Computed values

| Compound | Symmetry | Theory | Result |
|---|---|---|---|
| ScNbC2 | P4/mmm | GGA-PBEsol | cell volume 45.49 Å³; number of atoms in the cell 4 |
| Cr2NiB2 | Immm | r²SCAN | unit-cell volume (Z = 2) 86.68 Å³ |
| BiSbOS2 | P4/nmm | LDA | unit cell volume 200.5 Å³; number of formula units Z 2 |
| Er3CuSiS7 | P6_3 | r²SCAN | unit cell volume (24 atoms) 470.2 Å³ |
| Ti4V3C2N5 | R-3m | r²SCAN | cell volume V (hexagonal axes) 388.1 Å³; number of atoms in the cell 42; volume per atom 9.240 Å³ |
| Gd8Si8O27 | P1 | r²SCAN | cell volume (Z = 1) 536.2 Å³ |
| RhCo3Ni | Imm2 | MACE-MPA-0 (machine-learned potential) | unit cell volume 117.8 Å³; number of atoms in the cell 10 |
| Sc2S2Se | Immm | WC | conventional cell volume 220.7 Å³; number of atoms in the cell 10 |
| K5AgO2Se | P4/mmm | HSE | unit-cell volume (Z = 1) 258.2 Å³ |
| Ag5Ga | C2/m | r²SCAN | conventional cell volume (Z = 2) 204.5 Å³; volume per atom 17.04 Å³ |
| gamma1-Cr5Al8 | I-43m | r²SCAN | unit cell volume 760.8 Å³; number of formula units Z 4 |
| Nb3MoIr4 | Pmmm | r²SCAN | volume of the unit cell (8 atoms) 124.6 Å³ |
| Ge2Se5 | P2/c | r2SCAN+rVV10 | unit cell volume (14 atoms) 404.9 Å³ |
| CuAlGaTe4 | P222 | r²SCAN | unit-cell volume 207.8 Å³; number of formula units Z 1 |
| calcium oxide | P6_3/mmc | LDA | unit-cell volume 63.23 Å³; number of formula units Z 2 |
| MgPd2Sn2 | P4/nmm | GGA-PBEsol | volume of the unit cell 204.1 Å³; number of atoms in the cell 10 |